When Si on Al's site in AgAl3As2Se2 (P-4m2) (site 1d at 0 0 0.5) is calculated with r2SCAN with HSE06 band edges (remark: further charges may be stable), the unpaired electrons (charge +1) is 0.00 and the unpaired electrons (charge 0) is 1.
We ran r2SCAN+rVV10 on monoclinic BaSnS2 (Pm) and found that its electrons per atom (filled shells, Ba 5p) is 6.0, its band centre from the valence band top (filled shells, Ba 5p) is -12.62 eV, its electrons per atom (filled shells, Sn 5s) is 1.7, its band centre from the valence band top (filled shells, Sn 5s) is -5.89 eV, its electrons per atom (filled shells, Sn 5p) is 2.0 and its electrons per atom (filled shells, S 3p) is 5.0.
When monoclinic Re3S4Cl (P21/c) is calculated with r2SCAN shifted to the HSE06 gap, the refractive index at long wavelengths is 2.83, the electronic permittivity is 8.02, the refractive index at 589 nm is 3.12, the birefringence at long wavelengths is 0.176, the birefringence at 589 nm is 0.278 and the onset of direct absorption at 1 per μm is 2.62 eV.
We ran r2SCAN with HSE06 band edges on O vacancy in RbSmO2 (R-3m) (remark: further charges may be stable) and found that its zero phonon line (hole capture at charge +1) is 2.68 eV, its relaxation energy (hole capture at charge +1) is 0.75 eV, its mean phonon energy (hole capture at charge +1) is 43 meV, its lower bound on the Huang Rhys factor (hole capture at charge +1) is 17.6, its classical barrier to nonradiative capture (hole capture at charge +1) is 1.23 eV and its emission peak if radiative (hole capture at charge +1) is 1.93 eV.
When valence-band holes in tetragonal AgCu2TaS4 (P-42m) is calculated with HSE06 + SOC, the Seebeck coefficient at 300 K (doping 1e+18 per cm³) is 561 μV/K, the Seebeck coefficient at 300 K (doping 1e+19 per cm³) is 366 μV/K, the Seebeck coefficient at 300 K (doping 1e+20 per cm³) is 188 μV/K and the Seebeck coefficient at 300 K (doping 1e+21 per cm³) is 62 μV/K.
We ran r2SCAN meta-GGA on tetragonal Sc2HfAg (P4/mmm) and found that its resistivity times mean free path along worst axis is 20.4 ×10⁻¹⁶ Ω m².
We ran r2SCAN+U on monoclinic Ga2CrMoO6 (C2/c) and found that its energy above hull is 7 meV/atom and its density is 5.65 g/cm³.
When an isolated sheet of CdBr2 is calculated with DFT-LDA, the lowest optical phonon at the zone centre (negative if imaginary) is 80.52 cm⁻¹.
When trigonal CaAg2Te2 (P-3m1) is calculated with r2SCAN+rVV10, the formation energy is -0.80 eV/atom.
When tetragonal BaCu8As4 (I4/m) is calculated with r2SCAN meta-GGA, the formation energy is -0.27 eV/atom.
We ran r2SCAN+U on trigonal RbFeMo2O8 (P-3m1) and found that its electron mass (in the ab plane) is 2.2 m_e.
When cubic Sc3SiN (Pm-3m) is calculated with r2SCAN meta-GGA, the nearest neighbours (Sc–N) is 2.17 Å and the nearest neighbours (Sc–Si) is 3.06 Å.
We ran HSE06 hybrid DFT on monoclinic Cs2GeTeS2 (C2/m) and found that its calculated least direct gap is 2.65 eV, its calculated band gap with spin-orbit coupling is 2.45 eV and its calculated least direct gap with spin-orbit coupling is 2.54 eV.
We ran r2SCAN meta-GGA on monoclinic AgHfSi2O7 (C2) and found that its largest spin moment within a sphere is 0.48 μB.
When conduction electrons in orthorhombic Zn2SnSiN4 (Pmn21) is calculated with r2SCAN + SOC, the Seebeck coefficient at 600 K (doping 1e+18 per cm³) is -394 μV/K, the Seebeck coefficient at 600 K (doping 1e+19 per cm³) is -205 μV/K and the Seebeck coefficient at 600 K (doping 1e+20 per cm³) is -69 μV/K.
We ran r2SCAN meta-GGA on tetragonal Pr2Mn2O3Se2 (I4/mmm) and found that its rms displacement along one axis at 298 K (Pr) is 0.079 Å, its rms displacement along one axis at 298 K (Mn) is 0.125 Å, its rms displacement along one axis at 298 K (O) is 0.111 Å and its rms displacement along one axis at 298 K (Se) is 0.098 Å.